First-principles data

According to r2SCAN, CoRu3Ni3 (No. 44) (remark: another spin order may be lower) has a total magnetic moment per formula unit of 4.38 μB. According to v2-sregTM, CrIr2Te4 (C2/m) (remark: another spin order may be lower) has a total spin moment of 4.01 μB/formula unit.